{"compound": "Y2Ag2ZrSnS8", "space_group": "C2/m", "method": "hybrid DFT (HSE06)", "unit cell volume (28 atoms) [Å³]": 667.8}
{"compound": "Mo3Sb7", "space_group": "Im-3m", "method": "DFT (PBE)", "unit-cell volume (Z = 4) [Å³]": 903.0}
{"compound": "BaLu2ZnSe5", "space_group": "I4/mcm, tetragonal", "method": "hybrid DFT (HSE06)", "volume of the unit cell [Å³]": 887.9, "number of atoms in the cell": 36}
{"compound": "cadmium monoxide", "space_group": "F-43m, cubic", "method": "r²SCAN+rVV10", "cell volume V (Z = 4) [Å³]": 129.0, "volume per atom [Å³]": 16.12}
{"compound": "TiPtTe4", "space_group": "P2/m, monoclinic", "method": "PBE+D3(BJ)", "cell volume V [Å³]": 152.7, "number of formula units Z": 1, "volume per atom [Å³]": 25.46}
{"compound": "Sc4CoZnAl2", "space_group": "R-3m, rhombohedral", "method": "SevenNet-0 (machine-learned potential)", "unit-cell volume (hexagonal axes, Z = 3) [Å³]": 437.5}
{"compound": "Y2AgGe6", "space_group": "Amm2, orthorhombic", "method": "DFT (PBEsol)", "unit-cell volume (Z = 2) [Å³]": 357.8}
{"compound": "Cs2Cr2Br5Cl", "space_group": "Cmmm", "method": "r²SCAN+U+rVV10", "unit cell volume (20 atoms) [Å³]": 594.0}
{"compound": "SrAg2Br4", "space_group": "C2/m, monoclinic", "method": "HSEsol", "unit-cell volume [Å³]": 435.4, "number of atoms in the cell": 14}
{"compound": "SrLaGaO4", "space_group": "I4mm", "method": "MACE-MPA-0 (machine-learned potential)", "cell volume V [Å³]": 190.7, "number of formula units Z": 2, "volume per atom [Å³]": 13.62}
{"compound": "cobalt metal", "space_group": "Pm-3n, cubic", "method": "PET-OMat-S (machine-learned potential)", "unit-cell volume [Å³]": 88.22, "number of atoms in the cell": 8, "volume per atom [Å³]": 11.03}
{"compound": "Zr3Bi2Sb", "space_group": "Cmcm", "method": "r²SCAN+rVV10", "cell volume [Å³]": 587.3, "number of formula units Z": 4, "volume per atom [Å³]": 24.47}
{"compound": "MgZn5O6", "space_group": "P3m1, trigonal", "method": "DFT (PBE)", "volume of the conventional unit cell [Å³]": 148.4, "number of formula units Z": 1}
{"compound": "FrKAlAgCl6", "space_group": "F-43m, cubic", "method": "DFT (PBEsol)", "unit cell volume [Å³]": 1015, "number of atoms in the cell": 40, "volume per atom [Å³]": 25.39}
{"compound": "NbV2Se6", "space_group": "P-31m, trigonal", "method": "r²SCAN+rVV10", "cell volume [Å³]": 192.2, "number of atoms in the cell": 9, "volume per atom [Å³]": 21.35}
{"compound": "NbOBr2", "space_group": "P-1", "method": "r²SCAN+D3(BJ)", "volume of the conventional unit cell [Å³]": 183.0, "number of atoms in the cell": 8, "volume per atom [Å³]": 22.87}